Simulation summary

r²SCAN run on Cs12BaI14 in R-3 finished: formation energy ΔEcp relative to the most competing phases = 20 meV/atom
HSE06+SOC run on emplectite BiCuS2, electron transport finished: maximum S²σ/τ at 300 K = 22 ×10¹⁰ W/(m K² s), maximum S²σ/τ at 600 K = 49 ×10¹⁰ W/(m K² s), maximum S²σ/τ at 900 K = 69 ×10¹⁰ W/(m K² s)
r²SCAN run on amorphous Ta44Si24Al19Sc13 oxide (remark: a learned potential made the glass) finished: ΔE_form = -3.053 eV per atom
r²SCAN run on Ti2Si in I4/mcm finished: √⟨u²⟩ per Cartesian component for Ti at 0 K = 0.041 Å, √⟨u²⟩ per Cartesian component for Si at 0 K = 0.044 Å
rev-vdW-DF2 run on alpha-O, P = 6 GPa finished: lowest zone-center optical phonon frequency (negative if imaginary) = 59.76 cm-1
r2SCAN+rVV10 with HSE06 band edges run on I41/amd YSi2(001) on Fd-3m MgRh2O4(100) (remark: this method failed a lab check: a barrier's change between two metals on one substrate) finished: electron injection barrier = 2.05 eV, hole injection barrier = 1.07 eV
Stillinger-Weber (force field) run on Cd6S2SeTe3 in Cm, -2% equibiaxial strain in (001) finished: V/N = 29 A^3/atom
r²SCAN run on PrIrP in I4_1md finished: density of states at the Fermi level = 0.56 per eV per atom
HSE06+D3 run on ScSn2SbS6 in P2_1 finished: formation energy from the elements = -0.9 eV per atom
r²SCAN run on CaAgScS3 in P2_1/m finished: electric field gradient (EFG) Vzz at silver nuclei = 9.05 ×10²¹ V/m², Ag quadrupolar asymmetry parameter ηQ = 0.45, electric field gradient (EFG) Vzz at calcium nuclei = 0.87 ×10²¹ V/m², Ca quadrupolar asymmetry parameter ηQ = 0.74, Ca quadrupolar coupling magnitude = 0.863 MHz, highest nuclear quadrupole resonance frequency of calcium = 0.174 MHz
r²SCAN run on La2Pd4AuZn3 in P-4m2 finished: La-5d N(EF) per eV per La atom = 0.92, La-4f N(EF) per eV per La atom = 0.090, Pd-4d N(EF) per eV per Pd atom = 0.15, Au-5d N(EF) per eV per Au atom = 0.077, Zn-3d N(EF) per eV per Zn atom = 0.009
HSE06 run on Y4Rh3Pt in P4/mmm (remark: doubtful: it includes the strain energy of another functional's geometry) finished: formation energy from the elements = -1.1 eV per atom